Calculated properties

Calculations on Cu3Sn (#194) with PBEsol yield a lowest optical phonon at the zone centre (negative if imaginary) of 85.06 cm⁻¹.
Calculations on YTlS2 (R-3m) (on the lattice of YTlSe2) with r²SCAN yield a lowest optical phonon at the zone centre (negative if imaginary) of 23.90 cm⁻¹, a mean electronic relative permittivity of 6.050, a long-wavelength refractive index (mean over directions) of 2.460 and a birefringence (extraordinary less ordinary index) of 0.103.
With r²SCAN, we obtain for AlAs3Ga3Sb (#160) a lowest optical phonon at the zone centre (negative if imaginary) of 45.01 cm⁻¹.
With MACE-MPA-0 (machine-learned potential), we obtain for Ni2PdZn3 (#123) a lowest optical phonon at the zone centre (negative if imaginary) of 102.2 cm⁻¹.
With PBEsol, we obtain for ScInN2 (Pmmn) (at 4 GPa) a lowest optical phonon at the zone centre (negative if imaginary) of 117.7 cm⁻¹, a mean lattice thermal conductivity at 300 K of 13.91 W/(m K) and a mean lattice thermal conductivity at 300 K with a single isotope of each element of 13.92 W/(m K).
Calculations on Co5Pd3 (#160) with MACE-MPA-0 (machine-learned potential) yield a lowest optical phonon at the zone centre (negative if imaginary) of 43.79 cm⁻¹.
With PBEsol, we obtain for Mg3CdTeS3 (R3m) a lowest optical phonon at the zone centre (negative if imaginary) of 59.92 cm⁻¹, a mean electronic relative permittivity of 5.114, a long-wavelength refractive index (mean over directions) of 2.261 and a birefringence (extraordinary less ordinary index) of 0.028.
With PET-OMat-S (machine-learned potential), we obtain for gamma′-trinickel aluminide (+1% uniaxial deformation along [001]) a lowest optical phonon at the zone centre (negative if imaginary) of 203.5 cm⁻¹.
With AM05, we obtain for CsLuTe2 (#166) a lowest optical phonon at the zone centre (negative if imaginary) of 52.95 cm⁻¹.
With PBEsol, we obtain for La2LuO3 (#164) a lowest optical phonon at the zone centre (negative if imaginary) of 90.48 cm⁻¹.
With LDA, we obtain for carbon dioxide (#205) (at 1 GPa) a lowest optical phonon at the zone centre (negative if imaginary) of 86.31 cm⁻¹.
Calculations on HP-Bi2O3 (P31c) (-1.6% biaxial strain in the (0001) plane) with r²SCAN yield a lowest optical phonon at the zone centre (negative if imaginary) of 29.46 cm⁻¹, a mean electronic relative permittivity of 6.608, a long-wavelength refractive index (mean over directions) of 2.571 and a birefringence (extraordinary less ordinary index) of 0.020. Measurements on unstrained Bi2O3 (P21/c) find a refractive index of 2.45 (at 589 nm).